First-principles data

At the MACE-MPA-0 (machine-learned potential) level, Ru2In3Pb in Fmmm, orthorhombic shows a conventional cell volume of 535.5 Å³, a number of formula units Z of 4 and a volume per atom of 22.31 Å³. At the r2SCAN+rVV10 level, TaNb2Ga in P4/mmm, tetragonal shows a conventional cell volume of 68.19 Å³ and a number of formula units Z of 1.